Simulation summary

Within r2SCAN+rVV10, Al2Si2O5(OH)4 (space group P1) is found to have an elastic constant (C44) of 8.0 GPa, an elastic constant (C55) of 7.8 GPa, an elastic constant (C66) of 66.9 GPa, an elastic constant (C14) of 4.4 GPa, an elastic constant (C15) of -1.6 GPa and an elastic constant (C16) of 6.8 GPa.

La6GeSe2S3 (space group C2/m, monoclinic) was studied in r2SCAN+rVV10, where its elastic constant (C44) equals 79.8 GPa, its elastic constant (C55) equals 33.8 GPa, its elastic constant (C66) equals 28.9 GPa, its elastic constant (C15) equals 23.8 GPa, its elastic constant (C25) equals -12.3 GPa and its elastic constant (C35) equals -10.7 GPa.

Within r2SCAN+rVV10, C8H10Cl2O4Pb2 (space group P21/c) is found to have an elastic constant (C46) of 1.6 GPa.

Within r²SCAN, Y3Ru3Zn (space group Cmcm) is found to have an elastic constant (C44) of 17.9 GPa, an elastic constant (C55) of 39.0 GPa and an elastic constant (C66) of 41.1 GPa.

Within r2SCAN+rVV10, K2ScP2S7 (space group P-1) is found to have an elastic constant (C45) of 0.0 GPa, an elastic constant (C46) of -1.1 GPa and an elastic constant (C56) of 2.4 GPa.

Ca3HfZr2As6 (space group C2/m) was studied in r²SCAN, where its elastic constant (C11) equals 146 GPa, its elastic constant (C12) equals 38.0 GPa, its elastic constant (C13) equals 48.7 GPa, its elastic constant (C22) equals 147 GPa, its elastic constant (C23) equals 49.0 GPa and its elastic constant (C33) equals 132 GPa.

Sc7CBr12 (space group R3, rhombohedral) was studied in r2SCAN+rVV10, where its elastic constant (C11) equals 63.2 GPa, its elastic constant (C12) equals 16.8 GPa, its elastic constant (C13) equals 16.0 GPa, its elastic constant (C33) equals 70.6 GPa, its elastic constant (C44) equals 23.4 GPa and its elastic constant (C14) equals 0.2 GPa.

the Ta-Nb-W compound Ta2NbW3 (space group Cmmm, orthorhombic) was studied in r²SCAN, where its elastic constant (C11) equals 345 GPa, its elastic constant (C12) equals 217 GPa, its elastic constant (C13) equals 189 GPa, its elastic constant (C22) equals 343 GPa, its elastic constant (C23) equals 190 GPa and its elastic constant (C33) equals 385 GPa.